DFT results

DFT-r2SCAN run on intermetallic Ti3Sn (No. 223) finished: permittivity at 633 nm (ε1) = 1.5, permittivity at 633 nm (ε2) = 22
DFT-r2SCAN run on ScAgAl (P-62m) finished: permittivity at 633 nm (ε1) = -3.2, permittivity at 633 nm (ε2) = 23
DFT-r2SCAN run on intermetallic TiRu3Al2 (No. 123) finished: permittivity at 633 nm (ε1) = 11, permittivity at 633 nm (ε2) = 11
DFT-r2SCAN run on magnesium antimonide (Mg2Sb) (No. 139) finished: permittivity at 633 nm (ε1) = 4.4, permittivity at 633 nm (ε2) = 23
DFT-r2SCAN run on intermetallic Ca2Pd2Cd (No. 71) finished: permittivity at 633 nm (ε1) = -3.8, permittivity at 633 nm (ε2) = 9.8
DFT-r2SCAN run on intermetallic Zr5MnRu4 (No. 123) finished: permittivity at 633 nm (ε1) = 4.0, permittivity at 633 nm (ε2) = 23
DFT-r2SCAN run on lanthanum silver silicide (La3Ag7Si4) (No. 12) finished: permittivity at 633 nm (ε1) = 0.80, permittivity at 633 nm (ε2) = 21
DFT-r2SCAN run on BaHg4 (I4/mmm) finished: permittivity at 633 nm (ε1) = -10, permittivity at 633 nm (ε2) = 21